calcite CaCO3 / SevenNet-0 (machine-learned potential) / unit cell volume (hexagonal axes): 380.7 Å³ / number of atoms in the cell: 30 / volume per atom: 12.69 Å³
InGa5Al2P8 in No. 8 / PBE / volume of the conventional unit cell: 693.7 Å³ / number of formula units Z: 2
MnBiO3 in Pm-3m / r2SCAN+rVV10 / cell volume V (Z = 1): 57.53 Å³
CoCuSn4 in No. 123 / LDA / cell volume V: 117.5 Å³ / number of formula units Z: 1 / volume per atom: 19.58 Å³